Crystal, Symmetry, Theory, Result
CdxMg1−xTe (x = 0.5)/MgTe interface on a (001) CdTe substrate, -, HSE06 + SOC, barrier height for electrons going from Cd0.5Mg0.5Te to MgTe 0.540 eV; barrier height for holes going from Cd0.5Mg0.5Te to MgTe 0.345 eV; calculated band gap Eg of Cd0.5Mg0.5Te 2.049 eV; calculated band gap Eg of MgTe 2.935 eV
monoclinic Rb2MoO8, "P2_1/c, No. 14", r²SCAN shifted to the HSE06 gap, threshold energy for direct absorption of 1 per micrometer 3.35 eV; calculated absorption threshold measured from the band-gap energy 0.08 eV; threshold energy for direct absorption of 10 per micrometer 3.52 eV; coefficient of direct absorption for 589 nm light 0.00 per μm; theoretical maximum power conversion efficiency of a 0.5 μm thick solar cell from direct absorption 1.8 %
rhombohedral Al2CaP2, "R-3m, No. 166", SevenNet-0 (machine-learned potential), cell volume per atom 21.6 Å³ per atom
monoclinic InKP, "C2/m, No. 12", r²SCAN+rVV10, bulk modulus 32 GPa